DFT results

Within r2SCAN+rVV10, C2/c Li3TaO4(001) on P42/mnm MnO2(110) is found to have a work per unit area to separate the interface into two free surfaces of 1.28 J/m², a shortest interatomic distance across the interface of 1.84 angstrom and an interface dipole of -1.39 eV.

rock-salt ZrC [Fm$\bar{3}$m] (uniaxially strained by +2% along [111]) was studied in HSE06, where its frequency of the lowest Γ-point optical mode (negative values denote imaginary frequencies) equals 386.2 cm-1.

Within r2SCAN+rVV10, CaI$_{2}$(0001) deposited on GdNbO$_{4}$(22$\bar{1}$) is found to have a work per unit area to separate the interface into two free surfaces of 0.381 J/m², a shortest interatomic distance across the interface of 2.21 angstrom and an interface dipole of -0.0867 eV.

Within r2SCAN with hybrid band edges, amorphous Sm0.9Al0.1O1.5 on GaN (remark: a learned potential made the glass; this method failed a lab check: barrier for electrons; 4f levels left out) is found to have a conduction band offset (CBO, barrier for electrons) of 1.343 eV.